Formula; Space group; Case; Method; Remark; Result
Na₂PuF₈; I4/mmm, no. 139; -; HSE06; -; computed least direct gap 2.71 eV
Ta₃Ge(210); P4₂/n, no. 86; -; PBEsol; -; surface energy 2.6 J/m2
Cr3La on amorphous Al2O3; -; -; r2SCAN with HSE06 band edges; "a learned potential made the glass; doubtful"; hole barrier 5.017 eV
CuAsO4; I-4; Au substituting for Cu, 1 in 4; r2SCAN; -; substitution energy 0.9 eV